{"compound": "Al2SeSBrCl", "space_group": "Pm", "system": "(2,2) superlattice", "method": "r2SCAN+D3(BJ)", "E_form [eV/atom]": -1.36}
{"compound": "NbPtGa", "space_group": "F-43m", "method": "r2SCAN", "E_form [eV/atom]": -0.72}
{"compound": "ZrNi3Ge2Si2", "space_group": "Pm", "method": "r2SCAN", "E_form [eV/atom]": -0.34}
{"compound": "Hf3S5Te", "space_group": "P31m", "method": "HSE06+D3(BJ)", "remark": "doubtful: it includes the strain energy of another functional's geometry", "E_form [eV/atom]": -1.69}